{"formula": "BaTa7O9", "sg": "P4/mmm", "xc": "MACE-MPA-0 (machine-learned potential)", "bulk modulus [GPa]": 198}
{"formula": "Cu4In2La3", "sg": "No. 12", "xc": "r2SCAN meta-GGA", "bulk modulus [GPa]": 66}